Simulation summary

[r2SCAN meta-GGA] Nb5CrRu4 in P4/mmm: ΔE_hull = 66 meV per atom, cohesive energy = 6.29 eV atom⁻¹, N(E_F) = 0.52 per eV per atom, bare linear specific-heat coefficient γ_b = 12.3 mJ/(mol K²), crystal density = 9.79 g cm⁻³
[r²SCAN+U] trigonal Sr3Fe2GeO9 in P-3m1: ΔE_hull = 34 meV per atom, N(E_F) = 0.18 per eV per atom, bare linear specific-heat coefficient γ_b = 6.5 mJ/(mol K²), crystal density = 5.77 g cm⁻³